## La2FeAlO6 in R-3
HSE06 results
calculated lowest direct bandgap: 3.73 eV
crystal density: 6.61 g/cm3
energy relative to the most stable decomposition products: 20 meV atom⁻¹

## Ca5MgZn8O2N8 in P63mc
Meep, on r2SCAN with the gap of HSE06 results
polarization extinction ratio (PER) of the wire grid at 193 nm: 62.5 dB
transmittance of the wire-grid polariser at a wavelength of 193 nm: 28 %

## Ba2UP2O10 in C2/m
r2SCAN+D3(BJ)-ATM results
calculated band gap: 2.54 eV

## HfSn3S8 in P2
PBEsol results
Hill shear modulus: 26.66 GPa
Young's modulus E in the Hill approximation: 71.53 GPa
maximum zone-centre vibrational frequency of the computational cell: 349.6 cm⁻¹
ΔH_mix relative to SnS2 (Pbcn) and HfS2 (Pbcn): 4.527 meV atom⁻¹
VRH Poisson's ratio: 0.341
isotropic aggregate VP: 4.710 km s⁻¹

## V2Fe3Ni4 in C2/m
r2SCAN results
stiffness coefficient c44: 148 GPa
stiffness coefficient c55: 74.4 GPa
stiffness coefficient c66: 137 GPa
stiffness coefficient c15: 18.3 GPa
stiffness coefficient c25: 10.6 GPa
stiffness coefficient c35: -41.9 GPa

## C10H10Br4Cl2N2O2U in P-1
r2SCAN+rVV10 results
U 5f orbital occupancy per atom: 2.7
DOS-weighted average of E − E_VBM over occupied U 5f states: -1.68 eV
C 2p orbital occupancy per atom: 2.7
DOS-weighted average of E − E_VBM over occupied C 2p states: -5.24 eV
O 2p orbital occupancy per atom: 4.4
DOS-weighted average of E − E_VBM over occupied O 2p states: -2.77 eV

## NaSnN in P63mc, at 300 K
r2SCAN+rVV10 results
lattice thermal conductivity (κl) along [100]: 21 W m⁻¹ K⁻¹
b-axis lattice thermal conductivity: 21 W m⁻¹ K⁻¹
lattice thermal conductivity along the c axis: 4.6 W m⁻¹ K⁻¹

## Sc2FeAuC in P4/mmm
r2SCAN results
maximum integrated spin magnetization within an atomic sphere: 2.01 μ_B

## Rb2PbRhCl8 in P-1
r2SCAN+rVV10 shifted to the HSE06 gap results
refractive index in the long-wavelength limit: 2.28
ε_inf: 5.20
n(589 nm): 1.80
long-wavelength refractive-index anisotropy: 0.556
birefringence Δn at 589 nm: 0.887
absorption threshold for vertical transitions at α = 1 μm⁻¹: 0.87 eV

## GaSb(100)/BiOF(001)
r2SCAN+rVV10 results
work of separation per unit area: 0.44 J/m²
smallest cross-interface atomic separation: 2.06 Å
interface dipole: 0.94 eV

## La3Si4 in Cmcm
r2SCAN results
intensity reflection coefficient at 450 nm: 54 %
intensity reflection coefficient at 550 nm: 54 %
intensity reflection coefficient at 633 nm: 55 %
intensity reflection coefficient at 650 nm: 56 %

## C12H24Cl2CuMn2N4O8 in P-1
HSE06 results
calculated band gap: 3.31 eV

## TaNb5S6 in P-31m, +3% biaxial strain in the (0001) plane, other dimensions held
MACE-MPA-0 (machine-learned potential) results
lowest optical phonon frequency at Γ (imaginary shown as negative): -96.32 cm⁻¹

## Zn2SSe in I-42d, +1% biaxial strain in the (110) plane, other dimensions held
PBEsol results
lowest optical phonon frequency at Γ (imaginary shown as negative): 77.33 cm⁻¹

## Ti2Co2SiGe in Pmc21, 4 + 4 superlattice
HSE06 results
formation energy per atom: -0.57 eV atom⁻¹

## TbSF in P4/nmm, interstitial H, in the growth that favours it most
r2SCAN with HSE06 band edges results
defect formation energy ΔHD,q (q = +1, EF = EV): 0.25 eV
defect formation energy ΔHD,q (q = 0, EF = EV): 2.40 eV
defect formation energy ΔHD,q (q = -1, EF = EV): 4.95 eV